Calculated properties

AgZn3 (Pmm2) by G0W0@r²SCAN => inelastic lifetime τ of 2 eV electrons in the G0W0 approximation 20.8 fs, inelastic mean free path of electrons at 2 eV from one-shot GW 25.5 nm, inelastic mean free path of electrons at 5 eV from one-shot GW 5.6 nm, G0W0 hole lifetime at 2 eV 13.5 fs, G0W0 hole inelastic mean free path at 2 eV 16.8 nm
C4H6ClN3Zn (P2_1/c, No. 14) by r²SCAN+rVV10 => EFG V_zz (Zn) -0.92 ×10²¹ V/m², (V_xx − V_yy)/V_zz at the Zn site 0.60, magnitude of the Zn quadrupole coupling constant 2.71 MHz, highest NQR transition frequency for Zn 0.767 MHz, EFG V_zz (Cl) 12.6 ×10²¹ V/m², (V_xx − V_yy)/V_zz at the Cl site 0.14